Simulation summary

tetragonal SrMg3TiN4 [I4_1/a, #88], V(Ti); r²SCAN with HSE06 band edges; emission width at 300 K (hole capture at charge -2) 0.46 eV
(Al2O3)0.67(Sc2O3)0.33 glass; r²SCAN+rVV10 (remark: a learned potential made the glass); density 3.388 g/cm³; Young's modulus 148.518 GPa; mean coordination of the cations 4.992; mean bond length 1.923 Å; formation energy -3.415 eV/atom
tetragonal CuGaSe2(110) on top of tetragonal Na2HgO2(110); r²SCAN+rVV10; work of separation 0.586 J/m²; shortest distance across 1.86 Å; interface dipole 2.22 eV
tetragonal HgBeSe2 [I-42d, #122], V(Se); DD-RSH-CAM; transition level above valence band (+2/0) 1.10 eV; transition level below conduction band (+2/0) 1.07 eV
rhombohedral La2MgAlO6 [R-3, #148]; r2SCAN meta-GGA; magnetic moment 0.10 μB/atom
trigonal KCaSbI6 [P312, #149]; HSEsol; calculated band gap 3.21 eV
YS on SiGe(001); r2SCAN meta-GGA; interface energy 0.54 J/m²
triclinic InGa7O12 [P-1, #2]; r2SCAN meta-GGA; mean phonon frequency (In) 181 cm-1; mean phonon frequency (Ga) 244 cm-1; mean phonon frequency (O) 484 cm-1
monoclinic NaLi3Be2S4 [Cm, #8], at p = 8 GPa; HSE06 hybrid DFT; lowest optical phonon at the zone centre (negative if imaginary) 154.0 cm⁻¹
Y3Pt2Zn9 [Immm]; r2SCAN meta-GGA; volume 17.4 Å³/atom
Y4Al2O [I4/mmm]; r2SCAN meta-GGA; electrons per atom (filled shells, Y 4d) 1.8; band centre from the Fermi level (filled shells, Y 4d) -2.05 eV; electrons per atom (filled shells, Al 3p) 2.6; band centre from the Fermi level (filled shells, Al 3p) -1.42 eV; electrons per atom (filled shells, O 2p) 4.9; band centre from the Fermi level (filled shells, O 2p) -6.14 eV
triclinic C24H24N2O8 [P-1, #2]; r²SCAN+rVV10; hydrostatic bulk modulus 9.8 GPa